DFT results

## HfZrTi2O8 [P2]
PBE results
volume of the unit cell: 156.4 Å³
number of atoms in the cell: 12

## ScHf2Rh2 [Cmcm]
r2SCAN results
cell volume (20 atoms): 360.8 Å³
volume per atom: 18.04 Å³